Calculated properties

[r2SCAN+U] Li2MnBr4 (space group Cmmm): volume of the unit cell (14 atoms) = 334.7 Å³, volume per atom = 23.91 Å³